Simulation summary

Al6Ca4O12Te in #217, temperature: 300, mass of: Te, mass: 32.1
functional: Boltzmann equation in r2SCAN, with Te's mass set to 32.1
r²SCAN BTE mode-averaged phonon linewidth normalized by frequency at 300 K with mass substitution on one element: 2.84 %

O17SbTaZr6 in #46, temperature: 300, mass of: Sb, mass: 180.9
functional: Boltzmann equation in r2SCAN, with Sb's mass set to 180.9
r²SCAN BTE mode-averaged phonon linewidth normalized by frequency at 300 K with mass substitution on one element: 1.56 %
relative coherence contribution to the lattice thermal conductivity at 300 K (BTE, r2SCAN, one element's mass changed): 14.25 %
r2SCAN BTE 4ph share of heat-carrying phonon scattering at T = 300 K with mass substitution on one element: 4.6 %
Λ_50 at 300 K (phonon BTE, r2SCAN, mass of one element changed): 24.5 nm